Computed values

In2GaAlN4 (Cm)
functional: DFT (PBE)
volume of the conventional unit cell: 215.8 Å³
number of atoms in the cell: 16

Ta2Nb2Ru5 (Immm)
functional: DFT (PBEsol)
unit cell volume: 275.1 Å³
number of formula units Z: 2
volume per atom: 15.28 Å³

FeNiC2O6 (R-3)
functional: PET-OMat-S (machine-learned potential)
remark: not the ground state
cell volume (hexagonal axes, 30 atoms): 292.7 Å³

NaNb2CS2 (P-3m1)
functional: r2SCAN meta-GGA
cell volume (6 atoms): 93.72 Å³
volume per atom: 15.62 Å³